First-principles data

DFT-r2SCAN predicts that BaGdO3 in R-3c has a conventional cell volume (hexagonal axes, 30 atoms) of 501.9 Å³.